In3Ga2P5 (Imm2); r2SCAN+D3(BJ)-ATM; unit-cell volume 463.5 Å³; number of formula units Z 2; volume per atom 23.18 Å³